DFT results

Formula	Space group	Functional	Mean atomic volume [Å3/atom]
La<sub>2</sub>Ni<sub>4</sub>CuSb<sub>3</sub>	No. 115	r2SCAN meta-GGA	19.1